| Compound | Space group | Method | Result |
|---|---|---|---|
| monoclinic CoCdSb₄ | #14 | GGA-PBE | unit cell volume 293.2 Å³; number of formula units Z 2 |
| rhombohedral Tl₃AsTe₃ | #160 | r²SCAN | volume of the unit cell (hexagonal axes, Z = 3) 731.5 Å³; volume per atom 34.83 Å³ |